Simulation summary

HSE06 run on orthorhombic LaLu₃Se₄F₄ [Imm2, No. 44] finished: cell volume V (24 atoms) = 539.7 Å³
r²SCAN run on rhombohedral In₂Zr₆C₃S₆ [R3̄, No. 148] finished: cell volume V (hexagonal axes, 51 atoms) = 979.2 Å³, volume per atom = 19.20 Å³
r²SCAN run on Nb2Zn [P42/mnm] finished: cell volume V = 495.6 Å³, number of atoms in the cell = 30
r²SCAN+D4 run on trigonal Al₂TaS₆ [P3̄1m, No. 162] finished: cell volume V (Z = 1) = 174.9 Å³, volume per atom = 19.43 Å³
LDA run on cubic Rb₃FeH₆ [Fm3̄m, No. 225] finished: cell volume V = 580.1 Å³, number of formula units Z = 4, volume per atom = 14.50 Å³
MACE-MPA-0 (machine-learned potential) run on hexagonal SrZn₅ [P6/mmm, No. 191] finished: cell volume V (Z = 1) = 114.2 Å³
PBEsol run on orthorhombic CaMo₂O₅ [Pmmn, No. 59] finished: cell volume V (16 atoms) = 204.3 Å³, volume per atom = 12.77 Å³
r²SCAN run on tetragonal Ir₂AgB₂ [I4/mmm, No. 139] finished: cell volume V = 120.8 Å³, number of atoms in the cell = 10, volume per atom = 12.08 Å³
PBE run on hexagonal AcPt₃Ge₂ [P6/mmm, No. 191] finished: cell volume V = 118.3 Å³, number of formula units Z = 1, volume per atom = 19.71 Å³
PBEsol run on trigonal Zr₄Nb₅ [P3̄m1, No. 164] finished: cell volume V = 174.0 Å³, number of formula units Z = 1
HSE06 run on orthorhombic MnFeZnAl [Pmmm, No. 47] finished: cell volume V = 57.36 Å³, number of formula units Z = 1
PET-OMat-S (machine-learned potential) run on orthorhombic CoNiGeSi [Pmm2, No. 25] (remark: doubtful: it relaxed to a cell whose proportions differ from the given one's by over 8%) finished: cell volume V (4 atoms) = 49.04 Å³, volume per atom = 12.26 Å³
PBEsol run on LaLuTa2N4O2 [Fmm2] finished: cell volume V = 496.1 Å³, number of formula units Z = 4
PBEsol run on orthorhombic TaRuAl [Amm2, No. 38] finished: cell volume V (Z = 8) = 364.9 Å³
PET-OMat-S (machine-learned potential) run on orthorhombic ZrTiSi₄ [F222, No. 22] finished: cell volume V = 372.7 Å³, number of formula units Z = 4
r²SCAN run on monoclinic HfAsN₃ [C2/m, No. 12] finished: cell volume V (Z = 4) = 241.8 Å³, volume per atom = 12.09 Å³
r²SCAN+rVV10 run on C24H24O18Yb2 [P-1] finished: cell volume V = 660.3 Å³, number of atoms in the cell = 68
PBE run on rhombohedral Cd₂Zn₃S₃Te₂ [R3m, No. 160] finished: cell volume V (hexagonal axes) = 784.8 Å³, number of formula units Z = 3
r²SCAN+rVV10 run on trigonal La₂AsI₂ [P3̄m1, No. 164] finished: cell volume V = 181.9 Å³, number of atoms in the cell = 5
PET-MAD-S 1.6 (machine-learned potential) run on monoclinic Ag₃SnP₇ [P2₁/m, No. 11] finished: cell volume V (22 atoms) = 444.0 Å³
r²SCAN run on tetragonal Ta₁₄Nb₈HgBi₄ [P4/mmm, No. 123] finished: cell volume V (Z = 1) = 572.7 Å³, volume per atom = 21.21 Å³
r²SCAN+D3(BJ)-ATM+SOC run on Hf3S3Se2Te [R3] finished: cell volume V (hexagonal axes, Z = 3) = 679.1 Å³
mBEEF run on tetragonal TiNb₂Al₂ [P4/mbm, No. 127] finished: cell volume V (Z = 2) = 167.5 Å³
PET-MAD-S 1.6 (machine-learned potential) run on cubic TiPdAgSi [F4̄3m, No. 216] finished: cell volume V = 240.7 Å³, number of atoms in the cell = 16, volume per atom = 15.04 Å³